{"formula": "CuCo2Ge2", "sg": "Pmma, no. 51", "xc": "DFT (PBE)", "volume of the conventional unit cell (10 atoms) [Å³]": 129.9}
{"formula": "δ-niobium(III) nitride", "xc": "DFT (PBEsol)", "volume of the conventional unit cell (8 atoms) [Å³]": 84.01, "volume per atom [Å³]": 10.50}
{"formula": "KLi3Ca4Cl12", "sg": "Im-3, no. 204", "xc": "r²SCAN+rVV10", "volume of the conventional unit cell [Å³]": 997.2, "number of atoms in the cell": 40}
{"formula": "SrAu2As2", "sg": "P4/nmm, no. 129", "xc": "PET-OMAD-S (machine-learned potential)", "volume of the conventional unit cell (10 atoms) [Å³]": 215.6}
{"formula": "In2SnSe4", "sg": "C2/m, no. 12", "xc": "optB88-vdW", "volume of the conventional unit cell (14 atoms) [Å³]": 402.2}
{"formula": "Mg2Al2Se4S", "sg": "P3m1, no. 156", "xc": "r²SCAN+rVV10", "volume of the conventional unit cell [Å³]": 203.0, "number of atoms in the cell": 9, "volume per atom [Å³]": 22.55}
{"formula": "TaReO6", "sg": "Cmme, no. 67", "xc": "DFT (r2SCAN)", "volume of the conventional unit cell [Å³]": 669.4, "number of formula units Z": 4}
{"formula": "Sc3GaO6", "sg": "R-3", "xc": "DFT (r2SCAN)", "volume of the conventional unit cell (hexagonal axes, 60 atoms) [Å³]": 681.6, "volume per atom [Å³]": 11.36}
{"formula": "L12 Pt3Ag", "xc": "DFT (r2SCAN)", "volume of the conventional unit cell [Å³]": 62.50, "number of formula units Z": 1, "volume per atom [Å³]": 15.63}
{"formula": "In3NAsSb", "sg": "Cm, no. 8", "xc": "vdW-DF", "volume of the conventional unit cell [Å³]": 674.4, "number of formula units Z": 4, "volume per atom [Å³]": 28.10}
{"formula": "Al5Sb2As3", "sg": "Cm, no. 8", "xc": "PET-OMAD-S (machine-learned potential)", "volume of the conventional unit cell (20 atoms) [Å³]": 504.0, "volume per atom [Å³]": 25.20}
{"formula": "C22H24CoN4O8", "sg": "P-1, no. 2", "xc": "r²SCAN+rVV10", "volume of the conventional unit cell [Å³]": 544.6, "number of atoms in the cell": 59, "volume per atom [Å³]": 9.230}
{"formula": "SrMg4Ge3", "sg": "P4/mmm, no. 123", "xc": "DFT (r2SCAN)", "volume of the conventional unit cell (Z = 1) [Å³]": 180.6}
{"formula": "Ga4Sb3As", "sg": "Cm", "xc": "optPBE-vdW", "volume of the conventional unit cell [Å³]": 460.2, "number of atoms in the cell": 16}
{"formula": "CdHgSTe", "sg": "R3m", "xc": "DFT (r2SCAN)", "volume of the conventional unit cell (hexagonal axes, 12 atoms) [Å³]": 365.4, "volume per atom [Å³]": 30.45}
{"formula": "W", "sg": "Fm-3m", "xc": "SCAN", "volume of the conventional unit cell [Å³]": 62.92, "number of atoms in the cell": 4}
{"formula": "Mg7S6Se", "sg": "Imm2, no. 44", "xc": "DFT (PBEsol)", "volume of the conventional unit cell (Z = 2) [Å³]": 644.3, "volume per atom [Å³]": 23.01}
{"formula": "Co2MoVP4", "sg": "P-6m2, no. 187", "xc": "DFT (LDA)", "volume of the conventional unit cell (Z = 1) [Å³]": 98.85}
{"formula": "Sn5Si3", "sg": "Pm", "xc": "MACE-MPA-0 (machine-learned potential)", "volume of the conventional unit cell [Å³]": 232.9, "number of atoms in the cell": 8}
{"formula": "Ca3MnCo2Ru3P6", "sg": "F222, no. 22", "xc": "PET-OMat-S (machine-learned potential)", "volume of the conventional unit cell (Z = 4) [Å³]": 928.9}
{"formula": "Cd5Ag", "sg": "P-6m2, no. 187", "xc": "vdW-DF-cx", "volume of the conventional unit cell [Å³]": 120.0, "number of atoms in the cell": 6, "volume per atom [Å³]": 19.99}
{"formula": "Ga3AlAs2PSb", "sg": "Pm, no. 6", "xc": "GFN1-xTB (tight binding)", "volume of the conventional unit cell [Å³]": 385.6, "number of formula units Z": 2}
{"formula": "LiBa24Sb6I29", "sg": "Cm", "xc": "HSEsol", "volume of the conventional unit cell (Z = 2) [Å³]": 5867}
{"formula": "CrB-type nickel monoboride", "xc": "DFT (r2SCAN)", "volume of the conventional unit cell (Z = 4) [Å³]": 63.19}